First-principles data

With r²SCAN, we obtain for MgCu2Al in #225 a unscreened plasma energy of free electrons of 7.78 eV, a lowest plasmon of 14.93 eV, a sunlight absorbed by an opaque piece of 29 %, a daylight through a 10 nm film of 11 % and a mean interband ε2 from 800 to 2500 nm of 10.

Calculations on Cd2Hg4TeS3Se2 in #1 with r²SCAN yield a highest zone-centre vibration of the computed cell of 270.8 cm⁻¹ and an energy of mixing from CdHg2S2Se and CdHg2Te2Se in the Cmc21 structure of 9.024 meV/atom.

With r²SCAN, we obtain for Ba3In2O5Cl2 in #139 a density of 5.79 g/cm³, an energy above competing phases of -4 meV/atom and a cohesive energy of 4.83 eV/atom.

Calculations on HfZn in Cmcm with r²SCAN yield a states at the Fermi level per eV per atom of its element (Hf 5d) of 1.18 and a states at the Fermi level per eV per atom of its element (Zn 3d) of 0.028.

With r²SCAN, we obtain for Y4NS2 in #166 a volume of 21.1 Å³/atom.

Calculations on electrons in Cs2PdAs2 in #63 with HSE06 with spin–orbit coupling yield a highest power factor over relaxation time (300 K) of 17 ×10¹⁰ W/(m K² s), a highest power factor over relaxation time (600 K) of 36 ×10¹⁰ W/(m K² s) and a highest power factor over relaxation time (900 K) of 51 ×10¹⁰ W/(m K² s).

With r²SCAN, we obtain for MgNiAu6 in #123 an interband ε2 (3 eV) of 8.8 and an interband ε2 (5 eV) of 5.0.

Calculations on Hf2PdNi3Al2 in P3m1 with r2SCAN+rVV10 yield a volume of 14.8 Å³/atom.